Computed values

According to r2SCAN+rVV10, calcium molybdenum hydride (Ca6MoH12) (R-3, rhombohedral) has a cell volume V (hexagonal axes, 57 atoms) of 714.2 Å³.